Computed values

CrGa2 [P6/mmm] by DFT-PBEsol -> net spin moment 0.92 μB per atom
orthorhombic CsSb [Cmcm, No. 63] by HSE06+D3 -> net spin moment 0.00 μB per atom
TaFe2 [P63/mmc] by DFT-r2SCAN -> net spin moment 1.44 μB per atom
orthorhombic MgPt4Ti3 [Pmma, No. 51] by DFT-r2SCAN -> net spin moment 0.00 μB per atom
hexagonal BScSi [P-6m2, No. 187] by r2SCAN+rVV10 -> net spin moment 0.00 μB per atom
tetragonal MnO [I-4m2, No. 119] by DFT-HSE06 -> net spin moment 0.00 μB per atom
monoclinic Mn2Se6Ta [C2/m, No. 12] by r2SCAN+U (remark: the magnetic order is undecided) -> net spin moment 0.78 μB per atom
FeGe4S2Te3 [Cm] by DFT-r2SCAN -> net spin moment 0.34 μB per atom
MgNiTi3SnO10 [P-1] by DFT-HSE06 (remark: the magnetic order is undecided) -> net spin moment 0.12 μB per atom
orthorhombic CuGd2Mg3Rh2Y [Amm2, No. 38] by DFT-r2SCAN -> net spin moment 1.67 μB per atom
trigonal LiLuO2 [P3m1, No. 156] by DFT-r2SCAN -> net spin moment 0.00 μB per atom
CaNiPt [Imma] by DFT-r2SCAN -> net spin moment 0.00 μB per atom